Simulation summary

crystal; space group; system; method; remark; result
RhCu₂Al₄; Cmmm; -; r2SCAN; -; bulk modulus 142 GPa
GeHfO₃; Pm3̄m; -; LDA; doubtful; hole mass (harmonic mean over directions) 1.636 m_e
half-Heusler ScPdBi; -; -; r2SCAN; -; bulk modulus 97 GPa
SnHg₃S₄; P4̄3m; -1% biaxial strain in the (001) plane; r2SCAN; doubtful; hole mass (harmonic mean over directions) 0.945 m_e